Simulation summary

We ran DFT-r2SCAN on rhombohedral YMgPd<sub>4</sub>Zn<sub>2</sub> (space group No. 166) (remark: elastically unstable) and found that its 11 component of the elastic stiffness tensor in Voigt notation is 171 GPa, its 12 component of the elastic stiffness tensor in Voigt notation is 110 GPa, its 13 component of the elastic stiffness tensor in Voigt notation is 90.2 GPa, its 33 component of the elastic stiffness tensor in Voigt notation is 89.7 GPa, its 44 component of the elastic stiffness tensor in Voigt notation is 21.5 GPa and its 14 component of the elastic stiffness tensor in Voigt notation is -28.6 GPa.
When monoclinic Sc<sub>6</sub>PdP<sub>2</sub>Se<sub>3</sub> (space group No. 12) is calculated with DFT-r2SCAN, the 46 component of the elastic stiffness tensor in Voigt notation is -9.6 GPa.
When monoclinic Zr<sub>3</sub>Ti<sub>2</sub>Al<sub>4</sub> (space group No. 12) is calculated with DFT-r2SCAN, the 46 component of the elastic stiffness tensor in Voigt notation is 7.5 GPa.
When monoclinic Ti<sub>6</sub>N<sub>5</sub> (space group No. 12) is calculated with DFT-r2SCAN, the 11 component of the elastic stiffness tensor in Voigt notation is 451 GPa, the 12 component of the elastic stiffness tensor in Voigt notation is 143 GPa, the 13 component of the elastic stiffness tensor in Voigt notation is 142 GPa, the 22 component of the elastic stiffness tensor in Voigt notation is 457 GPa, the 23 component of the elastic stiffness tensor in Voigt notation is 144 GPa and the 33 component of the elastic stiffness tensor in Voigt notation is 458 GPa.
When C6H6CdINO3 (space group P-1) is calculated with r2SCAN+rVV10, the 44 component of the elastic stiffness tensor in Voigt notation is 8.2 GPa, the 55 component of the elastic stiffness tensor in Voigt notation is 6.0 GPa, the 66 component of the elastic stiffness tensor in Voigt notation is 11.5 GPa, the 14 component of the elastic stiffness tensor in Voigt notation is -0.5 GPa, the 15 component of the elastic stiffness tensor in Voigt notation is 0.7 GPa and the 16 component of the elastic stiffness tensor in Voigt notation is -1.6 GPa.
When orthorhombic Sc<sub>2</sub>Co<sub>5</sub>B<sub>4</sub> (space group No. 69) is calculated with DFT-r2SCAN, the 44 component of the elastic stiffness tensor in Voigt notation is 122 GPa, the 55 component of the elastic stiffness tensor in Voigt notation is 127 GPa and the 66 component of the elastic stiffness tensor in Voigt notation is 121 GPa.
When C13H11NSSe (space group P-1) is calculated with r2SCAN+rVV10, the 11 component of the elastic stiffness tensor in Voigt notation is 17.1 GPa, the 12 component of the elastic stiffness tensor in Voigt notation is 7.6 GPa, the 13 component of the elastic stiffness tensor in Voigt notation is 8.9 GPa, the 22 component of the elastic stiffness tensor in Voigt notation is 17.7 GPa, the 23 component of the elastic stiffness tensor in Voigt notation is 13.0 GPa and the 33 component of the elastic stiffness tensor in Voigt notation is 27.6 GPa.
We ran DFT-r2SCAN on Sr2RhIrN2 (space group Pmmm) and found that its 44 component of the elastic stiffness tensor in Voigt notation is 35.1 GPa, its 55 component of the elastic stiffness tensor in Voigt notation is 34.3 GPa and its 66 component of the elastic stiffness tensor in Voigt notation is 27.1 GPa.
We ran DFT-r2SCAN on monoclinic Mg<sub>4</sub>Zn<sub>2</sub>Ga<sub>5</sub> (space group No. 10) and found that its 44 component of the elastic stiffness tensor in Voigt notation is 25.9 GPa, its 55 component of the elastic stiffness tensor in Voigt notation is 24.5 GPa, its 66 component of the elastic stiffness tensor in Voigt notation is 27.0 GPa, its 15 component of the elastic stiffness tensor in Voigt notation is -3.7 GPa, its 25 component of the elastic stiffness tensor in Voigt notation is -0.7 GPa and its 35 component of the elastic stiffness tensor in Voigt notation is -2.1 GPa.
We ran DFT-r2SCAN on monoclinic HfTaNb<sub>4</sub> (space group No. 12) and found that its 44 component of the elastic stiffness tensor in Voigt notation is 21.3 GPa, its 55 component of the elastic stiffness tensor in Voigt notation is 27.8 GPa, its 66 component of the elastic stiffness tensor in Voigt notation is 17.8 GPa, its 15 component of the elastic stiffness tensor in Voigt notation is 16.3 GPa, its 25 component of the elastic stiffness tensor in Voigt notation is 5.3 GPa and its 35 component of the elastic stiffness tensor in Voigt notation is -12.7 GPa.
When Y5PdSe4 (space group C2/m) is calculated with DFT-r2SCAN, the 44 component of the elastic stiffness tensor in Voigt notation is 35.0 GPa, the 55 component of the elastic stiffness tensor in Voigt notation is 44.0 GPa, the 66 component of the elastic stiffness tensor in Voigt notation is 59.7 GPa, the 15 component of the elastic stiffness tensor in Voigt notation is -5.0 GPa, the 25 component of the elastic stiffness tensor in Voigt notation is -16.8 GPa and the 35 component of the elastic stiffness tensor in Voigt notation is 17.9 GPa.
When monoclinic LiGa(BO<sub>3</sub>)(OH)·H<sub>2</sub>O (space group No. 9) is calculated with r2SCAN+rVV10, the 46 component of the elastic stiffness tensor in Voigt notation is 0.5 GPa.
When monoclinic SrCaLa<sub>2</sub>Se<sub>4</sub> (space group No. 10) is calculated with r2SCAN+rVV10, the 11 component of the elastic stiffness tensor in Voigt notation is 107 GPa, the 12 component of the elastic stiffness tensor in Voigt notation is 31.4 GPa, the 13 component of the elastic stiffness tensor in Voigt notation is 46.8 GPa, the 22 component of the elastic stiffness tensor in Voigt notation is 106 GPa, the 23 component of the elastic stiffness tensor in Voigt notation is 46.9 GPa and the 33 component of the elastic stiffness tensor in Voigt notation is 90.8 GPa.
When cubic Ba<sub>2</sub>ScPuO<sub>6</sub> (space group No. 225) is calculated with DFT-r2SCAN, the 11 component of the elastic stiffness tensor in Voigt notation is 246 GPa, the 12 component of the elastic stiffness tensor in Voigt notation is 86.3 GPa and the 44 component of the elastic stiffness tensor in Voigt notation is 67.1 GPa.
We ran DFT-r2SCAN on Mg3HfAu4 (space group P4/mmm) and found that its 11 component of the elastic stiffness tensor in Voigt notation is 123 GPa, its 12 component of the elastic stiffness tensor in Voigt notation is 87.6 GPa, its 13 component of the elastic stiffness tensor in Voigt notation is 90.1 GPa, its 33 component of the elastic stiffness tensor in Voigt notation is 127 GPa, its 44 component of the elastic stiffness tensor in Voigt notation is 60.7 GPa and its 66 component of the elastic stiffness tensor in Voigt notation is 55.7 GPa.
We ran r2SCAN+U on triclinic CoMnP<sub>2</sub>O<sub>7</sub> (space group No. 1) and found that its 45 component of the elastic stiffness tensor in Voigt notation is -10.7 GPa, its 46 component of the elastic stiffness tensor in Voigt notation is -6.7 GPa and its 56 component of the elastic stiffness tensor in Voigt notation is -6.6 GPa.
We ran DFT-r2SCAN on orthorhombic Li<sub>2</sub>CuO<sub>2</sub> (space group No. 71) and found that its 44 component of the elastic stiffness tensor in Voigt notation is 21.3 GPa, its 55 component of the elastic stiffness tensor in Voigt notation is 72.7 GPa and its 66 component of the elastic stiffness tensor in Voigt notation is 39.0 GPa.
When monoclinic TiW<sub>3</sub>P<sub>4</sub> (space group No. 6) is calculated with DFT-r2SCAN, the 46 component of the elastic stiffness tensor in Voigt notation is 1.0 GPa.
When Zn3In2Te6 (space group R3) is calculated with r2SCAN+rVV10 and r2SCAN, the 15 component of the elastic stiffness tensor in Voigt notation is -0.5 GPa.
We ran r2SCAN+rVV10 on C3H3NO2S2 (space group P21/c) and found that its 11 component of the elastic stiffness tensor in Voigt notation is 21.9 GPa, its 12 component of the elastic stiffness tensor in Voigt notation is 8.4 GPa, its 13 component of the elastic stiffness tensor in Voigt notation is 6.7 GPa, its 22 component of the elastic stiffness tensor in Voigt notation is 27.0 GPa, its 23 component of the elastic stiffness tensor in Voigt notation is 11.5 GPa and its 33 component of the elastic stiffness tensor in Voigt notation is 64.5 GPa.
When monoclinic Sc<sub>2</sub>O<sub>2</sub>(SeO<sub>3</sub>) (space group No. 14) is calculated with DFT-r2SCAN, the 11 component of the elastic stiffness tensor in Voigt notation is 138 GPa, the 12 component of the elastic stiffness tensor in Voigt notation is 52.2 GPa, the 13 component of the elastic stiffness tensor in Voigt notation is 55.3 GPa, the 22 component of the elastic stiffness tensor in Voigt notation is 165 GPa, the 23 component of the elastic stiffness tensor in Voigt notation is 68.1 GPa and the 33 component of the elastic stiffness tensor in Voigt notation is 213 GPa.
We ran r2SCAN+rVV10 on orthorhombic K<sub>2</sub>SnTe<sub>3</sub> (space group No. 64) and found that its 11 component of the elastic stiffness tensor in Voigt notation is 44.2 GPa, its 12 component of the elastic stiffness tensor in Voigt notation is 7.7 GPa, its 13 component of the elastic stiffness tensor in Voigt notation is 8.4 GPa, its 22 component of the elastic stiffness tensor in Voigt notation is 34.3 GPa, its 23 component of the elastic stiffness tensor in Voigt notation is 12.0 GPa and its 33 component of the elastic stiffness tensor in Voigt notation is 33.5 GPa.
When hexagonal Nb<sub>2</sub>Ni<sub>12</sub>P<sub>7</sub> (space group No. 174) is calculated with DFT-r2SCAN, the 11 component of the elastic stiffness tensor in Voigt notation is 330 GPa, the 12 component of the elastic stiffness tensor in Voigt notation is 177 GPa, the 13 component of the elastic stiffness tensor in Voigt notation is 163 GPa, the 33 component of the elastic stiffness tensor in Voigt notation is 307 GPa and the 44 component of the elastic stiffness tensor in Voigt notation is 86.9 GPa.
We ran r2SCAN+rVV10 on orthorhombic Rb<sub>2</sub>SnAs<sub>2</sub> (space group No. 72) and found that its 11 component of the elastic stiffness tensor in Voigt notation is 33.2 GPa, its 12 component of the elastic stiffness tensor in Voigt notation is 16.3 GPa, its 13 component of the elastic stiffness tensor in Voigt notation is 10.5 GPa, its 22 component of the elastic stiffness tensor in Voigt notation is 39.3 GPa, its 23 component of the elastic stiffness tensor in Voigt notation is 5.7 GPa and its 33 component of the elastic stiffness tensor in Voigt notation is 53.8 GPa.